Simulation summary

formula, symmetry, system, method, result
SnCdLi2Se4, #33, -, r2SCAN+rVV10, occupied Se 4p band center relative to the valence band maximum -1.58 eV
Mg4CdS5, I-4m2, "(001) surface, ending in half a plane of Cd over S", DFT-r2SCAN, surface energy 0.72 J/m2